- Cu₂CdGeTe₂Se₂ [C2], point defect Sb_Ge, at the chemical potential limit most favorable to the defect: r²SCAN+rVV10 with HSE06 band edges formation energy with Fermi level at valence band top (charge +1) 0.61 eV, formation energy with Fermi level at valence band top (charge 0) 1.11 eV, formation energy with Fermi level at valence band top (charge -1) 1.91 eV
- ordered Mg₀.₇₅Cd₀.₂₅Te [P4̄3m], point defect Li_Mg, at the chemical potential limit most favorable to the defect: r²SCAN+rVV10 with HSE06 band edges formation energy with Fermi level at valence band top (charge +1) 1.02 eV, formation energy with Fermi level at valence band top (charge 0) 1.04 eV, formation energy with Fermi level at valence band top (charge -1) 1.61 eV
- Ca₅ZnO₆ [C2/m], point defect Oᵢ, at the chemical potential limit most favorable to the defect: r²SCAN with HSE06 band edges formation energy with Fermi level at valence band top (charge +2) 1.81 eV, formation energy with Fermi level at valence band top (charge 0) 1.87 eV, formation energy with Fermi level at valence band top (charge -1) 4.92 eV, formation energy with Fermi level at valence band top (charge -2) 8.12 eV
- BiO(NO3) [Pcca], Cl on O's site, site 4c at 0 0.51 0.25, in equilibrium with the phases into which the crystal would decompose: r²SCAN+rVV10 with HSE06 band edges (remark: further charges may be stable) formation energy with Fermi level at valence band top (charge +1) 0.97 eV, formation energy with Fermi level at valence band top (charge 0) 3.17 eV, formation energy with Fermi level at valence band top (charge -1) 5.29 eV
- Hf₂N₂S [Immm], point defect Si_N, at the chemical potential limit most favorable to the defect: r²SCAN with HSE06 band edges (remark: further charges may be stable) formation energy with Fermi level at valence band top (charge +3) -0.40 eV, formation energy with Fermi level at valence band top (charge +2) 1.08 eV, formation energy with Fermi level at valence band top (charge +1) 3.08 eV, formation energy with Fermi level at valence band top (charge 0) 4.75 eV, formation energy with Fermi level at valence band top (charge -1) 6.33 eV
- stannite CuZn₂InS₄ [I4̄2m], point defect F_S, at the chemical potential limit most favorable to the defect: r²SCAN with HSE06 band edges (remark: further charges may be stable) formation energy with Fermi level at valence band top (charge +1) 0.26 eV, formation energy with Fermi level at valence band top (charge -1) 3.19 eV
- calcium pyrotantalate [C2/m], point defect V_O, most favourable growth environment for this defect, position 4i, (x, y, z) = (0.43, 0, 0.71): r²SCAN with HSE06 band edges formation energy with Fermi level at valence band top (charge +2) -4.99 eV, formation energy with Fermi level at valence band top (charge +1) -2.00 eV, formation energy with Fermi level at valence band top (charge 0) 1.78 eV, formation energy with Fermi level at valence band top (charge -1) 7.22 eV, formation energy with Fermi level at valence band top (charge -2) 13.29 eV
- h-boron nitride, point defect V_B, at the chemical potential limit most favorable to the defect: r²SCAN+rVV10 with HSE06 band edges formation energy with Fermi level at valence band top (charge +3) 7.58 eV, formation energy with Fermi level at valence band top (charge +2) 6.97 eV, formation energy with Fermi level at valence band top (charge +1) 7.09 eV, formation energy with Fermi level at valence band top (charge 0) 8.33 eV, formation energy with Fermi level at valence band top (charge -1) 9.91 eV, formation energy with Fermi level at valence band top (charge -2) 14.16 eV
- Sr₂CaO₃ [P3̄m1], point defect La_Sr, at the chemical potential limit most favorable to the defect: r²SCAN with HSE06 band edges formation energy with Fermi level at valence band top (charge +1) -3.96 eV, formation energy with Fermi level at valence band top (charge 0) 0.88 eV
- AgCuZnSiTe₄ [I4̄], point defect Hᵢ, at the chemical potential limit most favorable to the defect: r²SCAN+rVV10 with HSE06 band edges formation energy with Fermi level at valence band top (charge +1) 1.48 eV, formation energy with Fermi level at valence band top (charge -1) 1.99 eV
- La2SiO4Se [Pbcm], Zr on La's site, site 4d at 0.38 0.54 0.25, in the growth that favours it most: r²SCAN with HSE06 band edges formation energy with Fermi level at valence band top (charge +1) 0.22 eV, formation energy with Fermi level at valence band top (charge 0) 2.23 eV, formation energy with Fermi level at valence band top (charge -1) 4.90 eV, formation energy with Fermi level at valence band top (charge -2) 8.03 eV, formation energy with Fermi level at valence band top (charge -3) 11.41 eV
- Sr3GeO5 [P4/ncc], interstitial Sr, in the growth that favours it most: r²SCAN with HSE06 band edges (remark: further charges may be stable) formation energy with Fermi level at valence band top (charge +1) 2.78 eV, formation energy with Fermi level at valence band top (charge 0) 5.77 eV
- BaMgTe₂O₇ [Ama2], point defect C_O, 4b position, fractional coordinates 0.25, 0.49, 0.96, optimal growth conditions for forming the defect: r²SCAN with HSE06 band edges (remark: further charges may be stable) formation energy with Fermi level at valence band top (charge 0) 6.37 eV
- Cu2Al2SeS3 [C2], Se on S's site, site 4c at 0.25 0.27 0.74, in the growth that favours it most: r²SCAN with HSE06 band edges formation energy with Fermi level at valence band top (charge 0) 0.02 eV, formation energy with Fermi level at valence band top (charge -1) 3.53 eV, formation energy with Fermi level at valence band top (charge -2) 6.70 eV
- B-Ta2O5 [C2/c], interstitial As, in the growth that favours it most: r²SCAN with HSE06 band edges (remark: further charges may be stable) formation energy with Fermi level at valence band top (charge +5) -11.11 eV, formation energy with Fermi level at valence band top (charge +4) -7.88 eV, formation energy with Fermi level at valence band top (charge +3) -5.76 eV, formation energy with Fermi level at valence band top (charge +2) -1.75 eV, formation energy with Fermi level at valence band top (charge +1) 1.48 eV, formation energy with Fermi level at valence band top (charge 0) 5.18 eV
- BaGa₂Si₂O₈ [C2/c], point defect Oᵢ, at the chemical potential limit most favorable to the defect: r²SCAN with HSE06 band edges formation energy with Fermi level at valence band top (charge +2) 1.08 eV, formation energy with Fermi level at valence band top (charge +1) 1.41 eV, formation energy with Fermi level at valence band top (charge 0) 2.80 eV, formation energy with Fermi level at valence band top (charge -1) 5.80 eV, formation energy with Fermi level at valence band top (charge -2) 9.36 eV
- ordered Cd₀.₅Zn₀.₅S [P4̄m2], point defect Li_Zn, at the chemical potential limit most favorable to the defect: r²SCAN with HSE06 band edges (remark: further charges may be stable) formation energy with Fermi level at valence band top (charge +1) 1.27 eV, formation energy with Fermi level at valence band top (charge 0) 1.17 eV, formation energy with Fermi level at valence band top (charge -1) 1.40 eV
- SrCaSn [Pnma], point defect Sb_Sn, at the chemical potential limit most favorable to the defect: r²SCAN with HSE06 band edges formation energy with Fermi level at valence band top (charge +1) -0.43 eV, formation energy with Fermi level at valence band top (charge 0) 0.23 eV
- YMgInS₄ [Imma], point defect Li_Mg, at the chemical potential limit most favorable to the defect: r²SCAN with HSE06 band edges formation energy with Fermi level at valence band top (charge +3) -0.03 eV, formation energy with Fermi level at valence band top (charge +1) 1.47 eV, formation energy with Fermi level at valence band top (charge 0) 1.36 eV, formation energy with Fermi level at valence band top (charge -1) 1.97 eV
- RbTi₂Br₉ [P2/c], point defect Ta_Ti, reservoirs: phases into which the host would decompose: r²SCAN+rVV10 with HSE06 band edges formation energy with Fermi level at valence band top (charge +1) -1.50 eV, formation energy with Fermi level at valence band top (charge 0) 0.27 eV, formation energy with Fermi level at valence band top (charge -1) 2.82 eV
- Er2Ge2O7 [P41212], Sm on Er's site, in the growth that favours it most: r²SCAN with HSE06 band edges formation energy with Fermi level at valence band top (charge 0) 0.12 eV
- rubidium hexachloroplatinate [Fm3̄m], point defect Hᵢ, at the chemical potential limit most favorable to the defect: r²SCAN+rVV10 with HSE06 band edges formation energy with Fermi level at valence band top (charge +1) -0.39 eV, formation energy with Fermi level at valence band top (charge 0) 0.98 eV, formation energy with Fermi level at valence band top (charge -1) 3.85 eV
- CuBSe2 [Pna21], N on Se's site, site 4a at 0.06 0.6 0.66, in the growth that favours it most: r²SCAN with HSE06 band edges formation energy with Fermi level at valence band top (charge 0) 3.14 eV, formation energy with Fermi level at valence band top (charge -1) 3.21 eV
- CuGePS [R3m], point defect S_P, at the chemical potential limit most favorable to the defect: r²SCAN with HSE06 band edges formation energy with Fermi level at valence band top (charge +1) 0.80 eV, formation energy with Fermi level at valence band top (charge 0) 1.29 eV, formation energy with Fermi level at valence band top (charge -1) 2.00 eV
- chalcopyrite AlAs2Ga, Tm substituting for Ga, growth conditions giving the lowest defect formation energy: r²SCAN with HSE06 band edges formation energy with Fermi level at valence band top (charge 0) 1.96 eV
- InGa3As4 [P-43m], As on Ga's site, in the growth that favours it most: r²SCAN+rVV10 with HSE06 band edges formation energy with Fermi level at valence band top (charge +2) 0.63 eV, formation energy with Fermi level at valence band top (charge +1) 0.92 eV, formation energy with Fermi level at valence band top (charge 0) 1.59 eV, formation energy with Fermi level at valence band top (charge -1) 3.17 eV
- bismuth oxide [P2₁/c], point defect Sn_Bi, 4e site, x = 0.21, y = 0.59, z = 0.07, in the growth limit that most favours the defect: r²SCAN with HSE06 band edges formation energy with Fermi level at valence band top (charge +1) 0.14 eV, formation energy with Fermi level at valence band top (charge 0) 1.90 eV, formation energy with Fermi level at valence band top (charge -1) 3.33 eV
- AgCu2PS4 [I-42m], Ag vacancy, in the growth that favours it most: r²SCAN with HSE06 band edges formation energy with Fermi level at valence band top (charge 0) 0.54 eV, formation energy with Fermi level at valence band top (charge -1) 0.64 eV
- zinc-blende magnesium selenide, point defect Li_Mg, at the chemical potential limit most favorable to the defect: r²SCAN+rVV10 with HSE06 band edges (remark: further charges may be stable) formation energy with Fermi level at valence band top (charge +1) 1.18 eV, formation energy with Fermi level at valence band top (charge 0) 0.97 eV, formation energy with Fermi level at valence band top (charge -1) 2.22 eV
- kiddcreekite Cu₆SnWS₈, point defect Cu_Sn, at the chemical potential limit most favorable to the defect: r²SCAN with HSE06 band edges formation energy with Fermi level at valence band top (charge -2) 2.69 eV, formation energy with Fermi level at valence band top (charge -3) 4.77 eV
- CsRb₂CdH₅ [I4/mcm], point defect Cr_Cd, reservoirs: phases into which the host would decompose: r²SCAN with HSE06 band edges formation energy with Fermi level at valence band top (charge +2) 1.61 eV, formation energy with Fermi level at valence band top (charge +1) 0.80 eV, formation energy with Fermi level at valence band top (charge 0) 1.26 eV, formation energy with Fermi level at valence band top (charge -1) 3.75 eV
- La₂SnS₅ [Pbam], point defect V_S, 4g position, fractional coordinates 0.19, 0.07, 0, growth environment where the defect forms most readily: r²SCAN with HSE06 band edges (remark: further charges may be stable) formation energy with Fermi level at valence band top (charge +2) -0.58 eV